DFT-HSE06 gives Cs2Cd2OSe2 [C2/m] a mean separation ⟨d⟩ between cesium and its 2 closest neighbors of 3.137 Å.